Simulation summary

Within DFT (r2SCAN), La$_3$Ga$_4$Si$_2$ (space group C2/m) is found to have a spectral width of the hyperbolic regime of 0.00 eV and an interband ε$_2$ averaged over 800–2500 nm of 23.
Within DFT (r2SCAN), La$_3$Au$_2$Zn$_2$Si$_4$ (space group Immm) is found to have a DOS at the Fermi level of 0.40 per eV per atom.
Within DFT (r2SCAN), double perovskite Ba$_2$ScTaO$_6$ (T = 600 K) is found to have a 50% thermal conductivity accumulation frequency at 100 nm grain size of 100 1/cm and a 90% thermal conductivity accumulation frequency at 100 nm grain size of 319 1/cm.
Within DFT-PBEsol, CoB (space group Cmcm) (sheared by +2.25% between the [010] and [100] axes) (remark: without LO-TO splitting) is found to have a highest phonon wavenumber at q = 0 (without LO–TO splitting) of 697 1/cm.
chalcopyrite MgGeP$_2$ was studied in MS1, where its computed minimum direct energy gap equals 1.993 eV. In experiments on MgGeP2 (sphalerite, F-43m), the band gap is 2.0 eV.
a-Zr$_{0.38}$Ta$_{0.22}$Hf$_{0.2}$Ti$_{0.2}$O$_x$ was studied in r²SCAN+rVV10 (remark: a learned potential made the glass), where its ρ equals 6.473 g/cm^3, its E-modulus equals 117.345 GPa, its average cation coordination equals 6.073, its average distance between bonded atoms equals 2.058 Å and its ΔE$_f$ equals -3.446 eV/atom.
Within DFT (r2SCAN), Cs$_2$AgCaF$_6$ (space group P4/mmm) is found to have a formation energy per atom of -2.89 eV/atom.
A Ni dopant on a Fe site (Ni$_\text{Fe}$) in L12 Fe$_3$Ge (1-in-24 replacement) was studied in DFT (r2SCAN), where its D(E) averaged from about 0.4 eV below to about 0.4 eV above E$_F$ equals 0.484 states/eV per atom, its spin polarization near the Fermi level equals -10.63 %, its total magnetic moment per cell equals 60.5 Bohr magnetons and its largest on-site spin moment equals 2.767 Bohr magnetons.
LaNiSi3 (space group Cmmm) was studied in DFT (r2SCAN), where its average QTAIM atomic volume of La equals 20.2 Å³, its average QTAIM atomic volume of Ni equals 14.6 Å³ and its average QTAIM atomic volume of Si equals 18.2 Å³.
ordered Mg$_{0.5}$Zn$_{0.5}$O (space group R$\bar{3}$m) (temperature: 300) was studied in Boltzmann equation in PET-MAD, on a structure that the potential relaxed and DFT didn't, where its average lattice thermal conductivity at 300 K from the Boltzmann transport equation with a machine-learned potential equals 11.79 W/(m K), its κ$_L$ along the highest-κ$_L$ direction (BTE, MLIP, 300 K) equals 12.54 W/(m K), its smallest eigenvalue of κ$_{lat}$ (ML potential, phonon BTE, T = 300 K) equals 10.28 W/(m K), its ratio of maximum to minimum directional lattice thermal conductivity at 300 K from the Boltzmann transport equation with a machine learning interatomic potential equals 1.22, its average isotopically pure lattice thermal conductivity at 300 K (BTE, machine-learning potential) equals 12.08 W/(m K) and its mean frequency-normalised phonon linewidth at 300 K from MLIP-based Boltzmann transport equals 2.85 %.
Within PET-OMAD-S (machine-learned potential), La$_2$AuCuGe$_2$ (space group P3m1) is found to have an average volume per atom of 22.1 Å³/atom.
Within hybrid DFT (HSE06), TiVSi$_2$C$_4$ (space group Pm) is found to have a formation energy per atom of -0.07 eV/atom.
Within DFT (r2SCAN), Sr$_4$Hf$_3$SnO$_{12}$ (space group P$\bar{1}$) (T = 600 K) is found to have a κ$_L$ along a in a single 100 nm grain of 2.1 W/(m K), a b-axis κ$_{ph}$ within one 100 nm crystallite of 2.1 W/(m K) and a c-axis κ$_{ph}$ within one 100 nm crystallite of 2.1 W/(m K).
La$_3$AlTiSe$_7$ (space group P6$_3$) was studied in r²SCAN+rVV10, where its La-site V$_{zz}$ equals -9.80 ×10²¹ V/m², its lanthanum electric field gradient (EFG) asymmetry parameter equals 0.28, its abs(C$_Q$) for La equals 48.8 MHz, its frequency of the uppermost La NQR line equals 10.4 MHz, its Al-site V$_{zz}$ equals 0.21 ×10²¹ V/m² and its aluminum electric field gradient (EFG) asymmetry parameter equals 0.27.
BaV$_3$O$_8$ (001) (space group P2$_1$/m) (terminated by O over Ba) was studied in r²SCAN+U, where its displacement of surface oxygen atoms away from the middle of the slab equals 0.10 Å.
Cs$_3$Sc$_2$PaSe$_6$ (space group C2/m) was studied in r²SCAN+rVV10, where its formation energy per atom equals -1.75 eV/atom.